formula  space group  theory  result
In2Ga2TeS5  Cm  r2SCAN+rVV10  volume of the conventional unit cell (20 atoms) 481.4 Å³
Ac2HfN2Te2  I4/mmm  mBEEF  volume of the conventional unit cell (Z = 2) 354.0 Å³
TaZrCN  R3m  GGA-PBE  unit cell volume (hexagonal axes) 139.7 Å³; number of atoms in the cell 12
Ge-II  -  r²SCAN  unit-cell volume (4 atoms) 74.64 Å³; volume per atom 18.66 Å³
K3TmV2O8  P-3m1  r²SCAN  unit cell volume 223.4 Å³; number of atoms in the cell 14
Ba2Al3GaTe8  P-42m  N12  unit cell volume 483.1 Å³; number of formula units Z 1
Hf2ZrMoN2  Amm2  r²SCAN  unit-cell volume (Z = 2) 175.6 Å³
Ta5W4Ru  P4/mmm  SevenNet-0 (machine-learned potential)  cell volume V 169.2 Å³; number of formula units Z 1; volume per atom 16.92 Å³
Li5AgSe4  C2/m  r²SCAN  unit-cell volume (Z = 2) 443.7 Å³
TiAlAs2  Pnnm  r2SCAN+rVV10  unit-cell volume (72 atoms) 1424 Å³
Na2CdCl4  Pbam  r²SCAN  unit-cell volume (14 atoms) 329.7 Å³; volume per atom 23.55 Å³
Mg2CuAl  Amm2  HSE  unit cell volume 142.8 Å³; number of formula units Z 2; volume per atom 17.85 Å³
W3Ti2  I4/mmm  revPBE  volume of the unit cell (Z = 2) 166.6 Å³
AgMg2AlS4  Pmn21  HSE  unit cell volume (16 atoms) 354.6 Å³
Sc3InAl2N6  Amm2  GGA-PBEsol  unit cell volume 254.2 Å³; number of atoms in the cell 24
Ba5SrLa2Zn8  I4/mmm  PET-MAD-S 1.6 (machine-learned potential)  cell volume V 995.4 Å³; number of formula units Z 2